Computed values

At the r2SCAN+rVV10 level, ZrAu2AsP (space group Pmmn) shows a unit cell volume (Z = 16) of 1414 Å³. According to DFT-r2SCAN, YFeScCrN4 (space group P21212) has a volume of the unit cell (Z = 4) of 353.6 Å³.